Computed values

| formula | space group | functional | result |
|---|---|---|---|
| Co3NaO6 | No. 8 | PBEsol | volume of the conventional unit cell (20 atoms) 227.0 Å³ |
| HfO8TaTi2 | No. 12 | PBEsol | cell volume V (24 atoms) 270.2 Å³ |